Computed values

HSE06 with spin–orbit coupling predicts that Au₂BaGeSeS₃ in P1 has a undoped Seebeck coefficient with scattering by density of states (900 K) of -207 μV/K. DFT-r2SCAN gives RhPtSi2 in P21/m a bulk modulus of 205 GPa. r2SCAN+rVV10 predicts that BiSn₂Ag in P4/mmm has a field gradient Vzz (Sn) of 1.16 ×10²¹ V/m², a field gradient's asymmetry (Sn) of 0.00, a field gradient Vzz (Bi) of 13.7 ×10²¹ V/m², a field gradient's asymmetry (Bi) of 0.00, a quadrupole coupling size (Bi) of 140 MHz and a highest NQR line (Bi) of 23.4 MHz. DFT-r2SCAN predicts that NaLaSe₂O₆ in P2₁/c has a bulk modulus of 55 GPa. DFT-r2SCAN predicts that PtPd₃Y₄ in Pm has an elastic constant (C11) of 137 GPa, an elastic constant (C12) of 92.6 GPa, an elastic constant (C13) of 65.6 GPa, an elastic constant (C22) of 134 GPa, an elastic constant (C23) of 82.6 GPa and an elastic constant (C33) of 113 GPa. r2SCAN+rVV10 predicts that WNi₂Se₄ in I-42m (temp. 300 K) has a frequency below which heat is carried (50%) of 40 cm-1 and a frequency below which heat is carried (90%) of 94 cm-1. DFT-r2SCAN gives In2Ga3P4Sb in R3m (-1.5% uniaxial strain along [11-20]) an energy relative to the unstrained cell of 1.767 meV/atom and a uniaxial stress, positive in tension of -1.582 GPa. DFT-PBEsol predicts that Pd₃Zr in Pm-3m (in the TiPd₃ lattice) has a lowest optical phonon at the zone centre (negative if imaginary) of 170.6 cm⁻¹, an electron-phonon coupling constant λ of 0.067 and an electrons' mean free path at 300 K of 69.86 nm. r2SCAN+rVV10 predicts that tetragonal AlInP₂(100) [zincblende (110)] on top of B1 LuN(100) has a work of separation of 0.83 J/m², a shortest distance across of 1.96 Å and an interface dipole of 2.19 eV. DFT-r2SCAN predicts that the Mössbauer hyperfine parameters of 151Eu in Eu₃CeO₆ in R-3 has an isomer shift against EuF3 (Eu) of -2.6 mm/s. DFT-PBEsol predicts that 1T-ZrTe2 in P-3m1 has a logarithmic mean energy of the phonons that couple of 12.1 meV, a London penetration depth without defects of 73 nm, a coherence length without defects of 2949 nm and a product of λ and the phonons' mean square energy of 78 meV². r2SCAN+rVV10 predicts that C₇H₇CoNO₆ in C2/c has a rms displacement at 298 K (N, a) of 0.097 Å, a rms displacement at 298 K (N, b) of 0.086 Å, a rms displacement at 298 K (N, c) of 0.156 Å, a rms displacement at 298 K (H, a) of 0.173 Å, a rms displacement at 298 K (H, b) of 0.149 Å and a rms displacement at 298 K (H, c) of 0.214 Å. r2SCANh predicts that Bi2O3 in P-421c has an electronic permittivity of 5.36, a lowest optical vibration at Γ of 31 cm⁻¹ and a highest vibration at Γ, with the longitudinal shift of 669 cm⁻¹. DFT-r2SCAN gives Ga₈Mn₄Ca in I4/mmm a field gradient Vzz (Ca) of 2.16 ×10²¹ V/m², a field gradient's asymmetry (Ca) of 0.05, a quadrupole coupling size (Ca) of 2.14 MHz, a highest NQR line (Ca) of 0.457 MHz, a field gradient Vzz (Mn) of -4.85 ×10²¹ V/m² and a field gradient's asymmetry (Mn) of 0.38. DFT-r2SCAN predicts that beryl (Al₂Be₃Si₆O₁₈) (temp. 600 K) has a cubic forces at classical thermal displacements percent of harmonic of 17, a four phonon percent of heat carrying phonons scattering of 10 and a tunnelling percent of conductivity of 18. DFT-r2SCAN predicts that AuNi₈Ca₃ in R3m has a nearest neighbours (Ni–Ni) of 2.45 Å, a nearest neighbours (Ca–Ni) of 2.80 Å and a nearest neighbours (Ni–Au) of 2.83 Å. DFT-r2SCAN predicts that Zn₁₅Ni₂Ca₂ in R-3m has an interband ε2 (0.5 eV) of 166, an interband ε2 (0.75 eV) of 83, an interband ε2 (1 eV) of 54, an interband ε2 (1.25 eV) of 36, an interband ε2 (1.5 eV) of 26 and an interband ε2 (2 eV) of 21. DFT-r2SCAN gives InCuHo in P-62m a mean Bader basin volume (Ho) of 17.3 Å³, a mean Bader basin volume (Cu) of 19.9 Å³ and a mean Bader basin volume (In) of 24.2 Å³. DFT-r2SCAN predicts that ordered Hf₀.₅Ti₀.₅B₂ in Immm has a resistivity times mean free path along worst axis of 24.7 ×10⁻¹⁶ Ω m². DFT-r2SCAN predicts that Al₃GaAs₃Sb in P3m1 ((0001)-plane biaxial strain: +2.4%, cell clamped out of plane) (remark: without LO-TO splitting) has a highest zone-center phonon of 360 cm-1. DFT-r2SCAN gives Ga₂Ir₂Sr in P4/nmm a mean Bader charge (Sr) of 1.42 e, a mean Bader charge (Ir) of -1.19 e and a mean Bader charge (Ga) of 0.48 e. DFT-r2SCAN predicts that KCaF3 in Pnma has a rms displacement at 298 K (F, a) of 0.148 Å, a rms displacement at 298 K (F, b) of 0.154 Å and a rms displacement at 298 K (F, c) of 0.146 Å. r2SCAN+U predicts that Ru₂FeO₆ in P4₂/mnm has a nearest neighbours (Ru–O) of 1.93 Å and a nearest neighbours (Fe–O) of 2.00 Å. AM05 predicts that In₃Au₃Pt₃Cu in P3m1 has a density of states within about 0.2 eV of the Fermi level of 0.351 states/eV per atom. DFT-r2SCAN gives Pt₂GdSi₂ in P4/nmm a width of hyperbolic range of 0.00 eV and a mean interband ε2 from 800 to 2500 nm of 25. CAM-B3LYP predicts that CsCl-type TlBr in Pm-3m (geometry from r2SCAN plus rVV10 nonlocal correlation) has a theoretical band gap of 5.01 eV. In experiments on TlBr (Pm-3m), the band gap is 2.68 eV (CsCl type, indirect). r2SCAN+rVV10 predicts that C₁₀H₁₀Cl₂N₂O in P-1 has an electrons per atom (filled shells, N 2p) of 3.4, a band centre from the valence band top (filled shells, N 2p) of -4.84 eV, an electrons per atom (filled shells, Cl 3p) of 5.1 and a band centre from the valence band top (filled shells, Cl 3p) of -3.18 eV. r2SCAN+rVV10 predicts that Be₃TeSe₂ in Imm2 has a bulk modulus of 73 GPa. DFT-r2SCAN gives Cu₅YS₄ in Immm an electron effective mass of 0.14 m_e. DFT-r2SCAN gives MnTbSi in P4/nmm (remark: metallic, and in good metals electrons carry most of the heat) a bulk over shear modulus of 1.34, a longitudinal sound speed of 4.98 km/s, a transverse sound speed of 3.05 km/s, a mean sound speed of 3.36 km/s, a Debye temperature of 373 K and a minimum lattice thermal conductivity of 0.85 W/(m K). DFT-r2SCAN gives Ga₅Co₆Nb in Cmmm a plasma frequency of 3.46 eV, a rms Fermi velocity of 4.17 ×10⁵ m/s, a resistivity times mean free path of 17.8 ×10⁻¹⁶ Ω m², a lowest plasma frequency of 1.70 eV, a highest plasma frequency of 4.49 eV and a resistivity times mean free path along best axis of 10.9 ×10⁻¹⁶ Ω m². DFT-r2SCAN predicts that Mg8SSe7 in P3m1 has an electron effective mass of 0.23 m_e.